DFT results

MoRb₂O₂S₂ (C2/c, #15); r2SCAN+SOC; unit cell volume 722.6 Å³; number of formula units Z 4
Fe-Rh-Pt-Ni compound Fe₂Rh₃Pt₂Ni (Pmm2, #25); DFT-r2SCAN; unit cell volume (8 atoms) 108.9 Å³; volume per atom 13.62 Å³
SrHf₃As₄ (strontium hafnium arsenide) (P6₃/mmc, #194); DFT-r2SCAN; unit cell volume (Z = 2) 350.9 Å³
Sc3TiBi2P2 (P3m1); DFT-PBEsol; unit cell volume (8 atoms) 166.0 Å³; volume per atom 20.74 Å³
ThCoSi₃ (thorium cobalt silicide) (I4mm, #107); SevenNet-l3i5 (machine-learned potential); unit cell volume 165.6 Å³; number of formula units Z 2
AgSb₂ (silver antimonide) (P3̄m1, #164); PBEsol+D3; unit cell volume (Z = 1) 71.37 Å³
SrGaS₃ (strontium gallium sulfide) (P2₁/c, #14); DFT-r2SCAN; unit cell volume 471.2 Å³; number of formula units Z 4
NaAsS₂ (Cc, #9); DFT-PBEsol; unit cell volume 363.7 Å³; number of atoms in the cell 16; volume per atom 22.73 Å³
Zr2PdNiCu2In2 (P-4m2); MACE-MPA-0 (machine-learned potential); unit cell volume (Z = 1) 135.5 Å³
PtMoO₅ (platinum molybdenum oxide) (P2₁, #4); r2SCAN+rVV10; unit cell volume 313.0 Å³; number of atoms in the cell 28; volume per atom 11.18 Å³
Au-Cu compound AuCu₇ (Fm3̄m, #225); GFN1-xTB (tight binding); unit cell volume 464.5 Å³; number of atoms in the cell 32
CsKAu2F8 (Imm2); SG4; unit cell volume 445.7 Å³; number of formula units Z 2; volume per atom 18.57 Å³
Ba₂SnTiO₆ (barium tin titanium oxide) (P4/mmm, #123); DFT-PBE; unit cell volume (Z = 1) 138.9 Å³
Cr-Pt-Sn compound CrPt₆Sn (P4/mmm, #123); rVV10; unit cell volume 131.7 Å³; number of atoms in the cell 8
PdCl₃ (palladium chloride) (Immm, #71); r2SCAN+rVV10; unit cell volume 345.1 Å³; number of atoms in the cell 16; volume per atom 21.57 Å³
ScFe₃Ge₂ (scandium iron germanide) (P6₃/mmc, #194); DFT-r2SCAN; unit cell volume (12 atoms) 177.0 Å³
γ-MoC (P-6m2); DFT-r2SCAN; unit cell volume 20.68 Å³; number of atoms in the cell 2; volume per atom 10.34 Å³
TlAuCl₄ (thallium gold chloride) (I4/mcm, #140); r2SCAN+rVV10; unit cell volume 686.4 Å³; number of atoms in the cell 24
CoAgAl (P3m1); EAM (force field); unit cell volume 44.80 Å³; number of formula units Z 1
Ag₂MnI₆ (silver manganese iodide) (Fm3̄m, #225); DFT-PBEsol; unit cell volume (36 atoms) 1160 Å³; volume per atom 32.22 Å³
SrTlPOS₃ (Pnma, #62); DFT-r2SCAN; unit cell volume (Z = 4) 698.3 Å³; volume per atom 24.94 Å³
Mn-Fe-Pd compound MnFe₂Pd (P6̄m2, #187); MACE-MPA-0 (machine-learned potential); unit cell volume (Z = 1) 49.97 Å³; volume per atom 12.49 Å³
SnO₂ (tin oxide) (P6₂22, #180); DFT-PBEsol; unit cell volume 204.0 Å³; number of atoms in the cell 9
monoclinic Cu2GeS3 (Cc); HSE06+D3; unit cell volume (24 atoms) 427.9 Å³
C5H5BrIN (P21/m); PET-MAD-S 1.6+D3(BJ) (machine-learned potential); unit cell volume 376.1 Å³; number of formula units Z 2
Ta2NbPO10 (Amm2); PET-MAD-S 1.6 (machine-learned potential); unit cell volume (Z = 2) 423.4 Å³
Co₃Al₂Ge₂ (cobalt aluminum germanide) (Immm, #71); DFT-r2SCAN; unit cell volume (Z = 2) 177.5 Å³; volume per atom 12.68 Å³
Mg2La2Ag3AuGa2 (C2); SevenNet-0 (machine-learned potential); unit cell volume 452.6 Å³; number of formula units Z 2
Ba₂SrCu₃As₃ (barium strontium copper arsenide) (R32, #155); PET-MAD-S 1.6 (machine-learned potential); unit cell volume (hexagonal axes, 27 atoms) 657.5 Å³
NiSnO₃ (nickel tin oxide) (R3̄, #148); PET-OMat-S (machine-learned potential); unit cell volume (hexagonal axes, Z = 6) 345.8 Å³
Hg-Bi compound HgBi₂ (Fmmm, #69); revPBE; unit cell volume (Z = 8) 795.9 Å³
PtPbBiO₆ (platinum lead bismuth oxide) (P312, #149); BLYP; unit cell volume 142.3 Å³; number of formula units Z 1; volume per atom 15.81 Å³